Calculated properties

crystal & space group & functional & result \\
\hline
CsAgPuCl6 & P-31c & r2SCAN+rVV10 & saturation magnetisation μ_0M_s 0.15 T \\
hexagonal Pd5Co & #189 & r2SCAN meta-GGA & saturation magnetisation μ_0M_s 0.53 T; DOS spin polarization at EF -73 % \\
orthorhombic FeHfSi & #62 & r2SCAN meta-GGA & saturation magnetisation μ_0M_s 0.52 T; DOS spin polarization at EF -70 % \\
CsMnThS3 & Cmcm & r2SCAN+rVV10 & saturation magnetisation μ_0M_s 0.28 T; DOS spin polarization at EF -100 % \\